First-principles data

- Hf-Lu-Si-O-N glass (cation ratio Hf:Lu:Si = 85:9:6, N/(N+O) = 0.5): r2SCAN+rVV10 (remark: a learned potential made the glass; this method failed its lab check; its conductivities tend to be low) κ_AF at 100 K 0.391 W/(m·K), κ_AF at 150 K 0.523 W/(m·K), κ_AF at 200 K 0.627 W/(m·K), κ_AF at 250 K 0.705 W/(m·K), κ_AF at 400 K 0.834 W/(m·K), κ_AF at 500 K 0.875 W/(m·K)
- Ge–Sb–Te–Se glass (28 at.% Ge, 19 at.% Sb, 26 at.% Te and 27 at.% Se): r2SCAN+rVV10 (remark: a learned potential made the glass; this method failed its lab check; its conductivities tend to be low) κ_AF at 100 K 0.150 W/(m·K), κ_AF at 150 K 0.157 W/(m·K), κ_AF at 200 K 0.160 W/(m·K), κ_AF at 250 K 0.161 W/(m·K), κ_AF at 400 K 0.163 W/(m·K), κ_AF at 500 K 0.163 W/(m·K)
- amorphous Hf54Zr27Y10Si9 oxide: r2SCAN+rVV10 (remark: a learned potential made the glass; this method failed its lab check; its conductivities tend to be low) κ_AF at 100 K 0.416 W/(m·K), κ_AF at 150 K 0.578 W/(m·K), κ_AF at 200 K 0.697 W/(m·K), κ_AF at 250 K 0.783 W/(m·K), κ_AF at 400 K 0.920 W/(m·K), κ_AF at 500 K 0.962 W/(m·K)
- Hf-Zr-O-N glass (cation ratio Hf:Zr = 59:41, N/(N+O) = 0.27): r2SCAN+rVV10 (remark: a learned potential made the glass; this method failed its lab check; its conductivities tend to be low) κ_AF at 100 K 0.423 W/(m·K), κ_AF at 150 K 0.587 W/(m·K), κ_AF at 200 K 0.710 W/(m·K), κ_AF at 250 K 0.798 W/(m·K), κ_AF at 400 K 0.941 W/(m·K), κ_AF at 500 K 0.984 W/(m·K)
- Zr0.47Hf0.29Y0.19Ti0.05Ox glass: r2SCAN+rVV10 (remark: a learned potential made the glass; this method failed its lab check; its conductivities tend to be low) κ_AF at 100 K 0.454 W/(m·K), κ_AF at 150 K 0.643 W/(m·K), κ_AF at 200 K 0.782 W/(m·K), κ_AF at 250 K 0.879 W/(m·K), κ_AF at 400 K 1.03 W/(m·K), κ_AF at 500 K 1.08 W/(m·K)
- amorphous Ge19In11Se70: r2SCAN+rVV10 (remark: a learned potential made the glass; this method failed its lab check; its conductivities tend to be low) κ_AF at 600 K 0.148 W/(m·K)
- Al0.55Ca0.26P0.19Ox glass: r2SCAN+rVV10 (remark: a learned potential made the glass; this method failed its lab check; its conductivities tend to be low) κ_AF at 100 K 0.472 W/(m·K), κ_AF at 150 K 0.665 W/(m·K), κ_AF at 200 K 0.797 W/(m·K), κ_AF at 250 K 0.889 W/(m·K), κ_AF at 400 K 1.04 W/(m·K), κ_AF at 500 K 1.09 W/(m·K)
- Si-Mg-O-N glass (cation ratio Si:Mg = 84:16, N/(N+O) = 0.3): r2SCAN+rVV10 (remark: a learned potential made the glass; this method failed its lab check; its conductivities tend to be low) κ_AF at 600 K 1.36 W/(m·K)
- silicon-nitrogen glass (94 at.% Si and 6 at.% N, mass density 2.399 g cm⁻³): r2SCAN+rVV10 (remark: a learned potential made the glass; this method failed its lab check; its conductivities tend to be low) κ_AF at 600 K 0.842 W/(m·K)
- amorphous La37Hf34Al29 oxide: r2SCAN+rVV10 (remark: a learned potential made the glass; this method failed its lab check; its conductivities tend to be low) κ_AF at 100 K 0.376 W/(m·K), κ_AF at 150 K 0.515 W/(m·K), κ_AF at 200 K 0.618 W/(m·K), κ_AF at 250 K 0.691 W/(m·K), κ_AF at 400 K 0.808 W/(m·K), κ_AF at 500 K 0.844 W/(m·K)
- Si0.5Na0.35K0.15Ox glass: r2SCAN+rVV10 (remark: a learned potential made the glass; the cells have voids; this method failed its lab check; its conductivities tend to be low) κ_AF at 100 K 0.392 W/(m·K), κ_AF at 150 K 0.501 W/(m·K), κ_AF at 200 K 0.570 W/(m·K), κ_AF at 250 K 0.617 W/(m·K), κ_AF at 400 K 0.700 W/(m·K), κ_AF at 500 K 0.731 W/(m·K)
- ZnAlOx glass (Zn:Al = 79:21): r2SCAN+rVV10 (remark: a learned potential made the glass; this method failed its lab check; its conductivities tend to be low) κ_AF at 600 K 0.843 W/(m·K)
- amorphous Sb31Ge7Se62: r2SCAN+rVV10 (remark: a learned potential made the glass; this method failed its lab check; its conductivities tend to be low) κ_AF at 100 K 0.147 W/(m·K), κ_AF at 150 K 0.156 W/(m·K), κ_AF at 200 K 0.160 W/(m·K), κ_AF at 250 K 0.162 W/(m·K), κ_AF at 400 K 0.164 W/(m·K), κ_AF at 500 K 0.165 W/(m·K)
- SiSrOx glass (Si:Sr = 85:15): r2SCAN+rVV10 (remark: a learned potential made the glass; this method failed its lab check; its conductivities tend to be low) κ_AF at 100 K 0.405 W/(m·K), κ_AF at 150 K 0.553 W/(m·K), κ_AF at 200 K 0.657 W/(m·K), κ_AF at 250 K 0.734 W/(m·K), κ_AF at 400 K 0.874 W/(m·K), κ_AF at 500 K 0.926 W/(m·K)
- amorphous Si88C7H5 at 2.243 g/cm³: r2SCAN+rVV10 (remark: a learned potential made the glass; this method failed its lab check; its conductivities tend to be low) κ_AF at 600 K 0.781 W/(m·K)
- Si-Sr-Mg-O-N glass (cation ratio Si:Sr:Mg = 79:16:5, N/(N+O) = 0.54): r2SCAN+rVV10 (remark: a learned potential made the glass; this method failed its lab check; its conductivities tend to be low) κ_AF at 100 K 0.399 W/(m·K), κ_AF at 150 K 0.601 W/(m·K), κ_AF at 200 K 0.749 W/(m·K), κ_AF at 250 K 0.859 W/(m·K), κ_AF at 400 K 1.05 W/(m·K), κ_AF at 500 K 1.12 W/(m·K)
- Ta0.54Zr0.46Ox glass: r2SCAN+rVV10 (remark: a learned potential made the glass; this method failed its lab check; its conductivities tend to be low) κ_AF at 600 K 1.02 W/(m·K)
- Ge–As–Te glass (17 at.% Ge, 10 at.% As and 73 at.% Te): r2SCAN+rVV10 (remark: a learned potential made the glass; this method failed its lab check; its conductivities tend to be low) κ_AF at 600 K 0.124 W/(m·K)
- amorphous Zn46Ga35Sn19 oxide: r2SCAN+rVV10 (remark: a learned potential made the glass; this method failed its lab check; its conductivities tend to be low) κ_AF at 600 K 0.938 W/(m·K)
- Si–As–Sb–Se glass (12 at.% Si, 17 at.% As, 27 at.% Sb and 44 at.% Se): r2SCAN+rVV10 (remark: a learned potential made the glass; this method failed its lab check; its conductivities tend to be low) κ_AF at 600 K 0.142 W/(m·K)
- B–C–N glass (24 at.% B, 61 at.% C and 15 at.% N, mass density 3.048 g cm⁻³): r2SCAN+rVV10 (remark: a learned potential made the glass; the glass is under strong stress; this method failed its lab check; its conductivities tend to be low) κ_AF at 600 K 3.23 W/(m·K)
- SiC4 glass (mass density 3.013 g cm⁻³): r2SCAN+rVV10 (remark: a learned potential made the glass; this method failed its lab check; its conductivities tend to be low) κ_AF at 600 K 1.91 W/(m·K)
- Si0.324C0.676:H glass (32 at.% H, mass density 2.333 g cm⁻³): r2SCAN+rVV10 (remark: a learned potential made the glass; this method failed its lab check; its conductivities tend to be low) κ_AF at 600 K 1.11 W/(m·K)
- As–Se glass (16 at.% As and 84 at.% Se): r2SCAN+rVV10 (remark: a learned potential made the glass; this method failed its lab check; its conductivities tend to be low) κ_AF at 100 K 0.130 W/(m·K), κ_AF at 150 K 0.137 W/(m·K), κ_AF at 200 K 0.139 W/(m·K), κ_AF at 250 K 0.141 W/(m·K), κ_AF at 400 K 0.142 W/(m·K), κ_AF at 500 K 0.143 W/(m·K)
- Zr0.47Ti0.31Hf0.11Y0.11Ox glass: r2SCAN+rVV10 (remark: a learned potential made the glass; this method failed its lab check; its conductivities tend to be low) κ_AF at 600 K 1.16 W/(m·K)
- amorphous Zr39Te61 oxide: r2SCAN+rVV10 (remark: a learned potential made the glass; this method failed its lab check; its conductivities tend to be low) κ_AF at 600 K 0.666 W/(m·K)
- silicon-carbon-nitrogen glass (66 at.% Si, 8 at.% C and 26 at.% N, mass density 2.588 g cm⁻³): r2SCAN+rVV10 (remark: a learned potential made the glass; this method failed its lab check; its conductivities tend to be low) κ_AF at 600 K 1.01 W/(m·K)
- Zn0.65W0.2Ga0.15Ox glass: r2SCAN+rVV10 (remark: a learned potential made the glass; this method failed its lab check; its conductivities tend to be low) κ_AF at 600 K 0.684 W/(m·K)
- silicon titanium oxide glass (Ti/(Si+Ti) = 0.11): r2SCAN+rVV10 (remark: a learned potential made the glass; this method failed its lab check; its conductivities tend to be low) κ_AF at 600 K 1.09 W/(m·K)
- Si0.68P0.2K0.12Ox glass: r2SCAN+rVV10 (remark: a learned potential made the glass; this method failed its lab check; its conductivities tend to be low) κ_AF at 600 K 0.867 W/(m·K)